crystal & space group & theory & result \\
\hline
Sc2MnCo4Al & R-3m & DFT (r2SCAN) & density ρ 6.31 g/cm3; crystal binding energy relative to isolated atoms 4.52 eV per atom; density of states at the Fermi level 0.333 per eV per atom \\
OsSi$_{4}$As$_{4}$ & P1 & DFT (r2SCAN) & density ρ 5.89 g/cm3; decomposition energy (negative if stable) 36 meV/atom; crystal binding energy relative to isolated atoms 4.45 eV per atom \\